DFT results

In4As3Te in I-42m by r2SCAN+rVV10 -> volume of the conventional unit cell (Z = 2) 497.9 Å³
ZnAl2S4 in Fd-3m by PBEsol+D3 -> unit cell volume 972.6 Å³, number of atoms in the cell 56
Mg2STe in P3m1 by PET-OMat-S+D3(BJ) (machine-learned potential) -> volume of the unit cell 108.6 Å³, number of formula units Z 1
ordered In0.5Al0.5Te in I4/mcm by r2SCAN+rVV10 -> unit-cell volume (16 atoms) 484.6 Å³, volume per atom 30.29 Å³
YMoW3Cu3O12 in R-3 by r²SCAN -> unit cell volume (hexagonal axes, Z = 3) 656.7 Å³, volume per atom 10.95 Å³
indium gallium aluminum arsenide In2GaAlAs4 in P3m1 by PBE -> unit cell volume 212.2 Å³, number of formula units Z 1
IrPt2Al2 intermetallic in P-3m1 by HSE06 -> conventional cell volume (Z = 1) 75.02 Å³
CuCNO in P63mc by SevenNet-0 (machine-learned potential) -> unit cell volume (8 atoms) 106.7 Å³, volume per atom 13.33 Å³
Re4Tc intermetallic in R-3m by r²SCAN -> unit cell volume (hexagonal axes) 219.1 Å³, number of atoms in the cell 15, volume per atom 14.61 Å³
Ti2CoAl2 in I4mm by LDA -> volume of the conventional unit cell 138.4 Å³, number of formula units Z 2, volume per atom 13.84 Å³
Y3Pd2Au3 intermetallic in P4/mmm by r²SCAN -> unit cell volume (Z = 1) 165.9 Å³
Nb2AsP in Imm2 by optB88-vdW -> unit cell volume 137.8 Å³, number of formula units Z 2
zinc-blende Ge0.5Si0.5 in F-43m by r²SCAN -> unit-cell volume (8 atoms) 170.5 Å³
tungsten tantalum sulfide WTaS4 in P-3m1 by PBE+D3(BJ) -> unit cell volume (12 atoms) 217.4 Å³
tantalum hafnium nitride TaHfN in P4/nmm by r²SCAN -> unit cell volume (Z = 2) 86.62 Å³
NaCa2SbO in P4/mmm by r²SCAN -> unit cell volume 106.3 Å³, number of atoms in the cell 5, volume per atom 21.27 Å³